{"formula": "Ca2Co3Cd", "sg": "R-3m", "xc": "r2SCAN+rVV10", "unit cell volume (hexagonal axes) [Å³]": 318.7, "number of formula units Z": 3}
{"formula": "Pb2Sn2Se2STe", "sg": "Pmmm", "xc": "PBEsol", "volume of the conventional unit cell [Å³]": 223.1, "number of formula units Z": 1}